Simulation summary

We ran r2SCAN+rVV10 on Na3Mn2ZrTe6 (#12) and found that its absolute local spin moment on Mn including SOC is 4.34 μ_B and its total spin magnetization with SOC is 9.15 μB per formula unit.
We ran mBEEF on a Cr_{Ge} center in ZnGeO3 ilmenite (1 in 8) (remark: doubtful: it includes the strain energy of another functional's geometry) and found that its substitutional energy is -0.14 eV.
When Ba3Sn2O7 (I4/mmm) (temperature: 300) is calculated with Boltzmann equation in the hybrid HSE06, the direction-averaged lattice thermal conductivity κ_lat at room temperature from the HSE06 phonon BTE is 4.75 W m⁻¹ K⁻¹, the lowest principal lattice thermal conductivity (LTC) at room temperature from an HSE06 phonon BTE calculation is 2.93 W m⁻¹ K⁻¹, the highest-to-lowest directional ratio of lattice thermal conductivity κ_l at room temperature obtained by solving the BTE with HSE06 is 1.93, the phonon ⟨Γ/ω⟩ at room temperature (HSE06, BTE) is 2.57 % and the coherence (tunnelling) conductivity normalised to total κ_L at room temperature (HSE06 + BTE) is 6.48 %.
We ran HSE06 on Y4O4S3 (#38) and found that its calculated smallest direct band-gap energy E_g,dir is 3.09 eV and its calculated E_g (with SOC) is 3.09 eV.
When CeCu2Zn3 (#191) is calculated with r2SCAN, the reflectivity (450 nm) is 44 %, the reflectivity (550 nm) is 62 %, the reflectivity (633 nm) is 67 % and the reflectivity (650 nm) is 67 %.
When Tl3Th2PuTe6 (#12) is calculated with r2SCAN+rVV10, the plasma energy ħω_p is 1.41 eV, the √⟨v_F²⟩ is 2.59 ×10⁵ m/s, the ρλ is 65.9 ×10⁻¹⁶ Ω m², the smallest intraband plasma frequency is 0.27 eV, the largest principal plasma frequency is 1.73 eV and the ρλ along the most favorable axis is 44.3 ×10⁻¹⁶ Ω m².
When CdI2-type VCl2 (P-3m1) is calculated with r2SCAN+U+rVV10, the average V Bader charge is 1.44 e and the average Cl Bader charge is -0.72 e.
We ran r2SCAN on La2CdSi2 (P4/mbm) and found that its average La Bader charge is 1.37 e, its average Cd Bader charge is -0.38 e and its average Si Bader charge is -1.18 e.